First-principles data

HfIn2 [P4/mmm] / PBEsol / unit-cell volume: 68.29 Å³ / number of atoms in the cell: 3
cubic BaNbO3 / PBEsol / unit-cell volume (Z = 1): 67.55 Å³ / volume per atom: 13.51 Å³
BiSbTe4 [P-6m2] / PBEsol / unit-cell volume (6 atoms): 186.3 Å³
Hg2Pt3O8 [R-3m] / r²SCAN / unit-cell volume (hexagonal axes, Z = 3): 522.6 Å³
Fr2NaCu2Cl6 [C2/m] / r2SCAN+rVV10 / unit-cell volume: 626.8 Å³ / number of formula units Z: 2
Cs2LiInF6 [P-3m1] / r2SCAN+D3(BJ) / unit-cell volume (Z = 1): 180.0 Å³ / volume per atom: 18.00 Å³
YInGa2Al2N6 [Cm] / PBEsol / unit-cell volume (Z = 2): 305.2 Å³
Th2NSbO [I-4m2] / MACE-MPA-0 (machine-learned potential) / unit-cell volume: 209.3 Å³ / number of atoms in the cell: 10
T1-phase NaNbO3 [Cmcm] / r²SCAN / unit-cell volume (40 atoms): 471.2 Å³ / volume per atom: 11.78 Å³
cubic GeS [Fm-3m] / MS2 / unit-cell volume (8 atoms): 156.0 Å³
Hf4Zr2InBi2 [Amm2] / PBEsol / unit-cell volume: 404.8 Å³ / number of formula units Z: 2 / volume per atom: 22.49 Å³
Pb2HfTiO6 [P4mm] / PBE / unit-cell volume (10 atoms): 138.2 Å³ / volume per atom: 13.82 Å³
Nb2CuSi2 [Immm] / HISS / unit-cell volume: 143.1 Å³ / number of formula units Z: 2 / volume per atom: 14.31 Å³
Ho2CuS [Cmcm] / HSE06 / unit-cell volume: 337.6 Å³ / number of formula units Z: 4
MgSnZn3O5 [Imm2] / HSE06 / unit-cell volume: 263.0 Å³ / number of formula units Z: 2
Cd2Mg2STe2Se [Amm2] / r²SCAN / unit-cell volume: 477.5 Å³ / number of formula units Z: 2 / volume per atom: 29.84 Å³